Calculated properties

| compound | symmetry | theory | result |
|---|---|---|---|
| MgZn₂O₃ | Cmc2₁ | HSE | unit-cell volume 285.4 Å³; number of atoms in the cell 24; volume per atom 11.89 Å³ |
| ScNi₂P₂ | I4/mmm | optPBE-vdW | volume of the unit cell 133.7 Å³; number of atoms in the cell 10 |
| Pb₂GeSiO₈ | Pm | MACE-MPA-0 (machine-learned potential) | unit cell volume 140.0 Å³; number of atoms in the cell 12; volume per atom 11.66 Å³ |
| Sr₃GeO₅ | P4/ncc | r²SCAN0 | cell volume 550.8 Å³; number of formula units Z 4 |
| HfPdNi | I4mm | r²SCAN | volume of the conventional unit cell (Z = 2) 92.01 Å³; volume per atom 15.33 Å³ |
| LiAgAlGaS₄ | I-4 | vdW-DF2 | unit-cell volume (16 atoms) 353.5 Å³ |
| Na₃TeF | Pm-3m | r²SCAN | unit cell volume 101.1 Å³; number of atoms in the cell 5 |
| Y₂TeSe₃ | P-4m2 | PET-MAD-S 1.6 (machine-learned potential) | volume of the conventional unit cell 146.6 Å³; number of formula units Z 1 |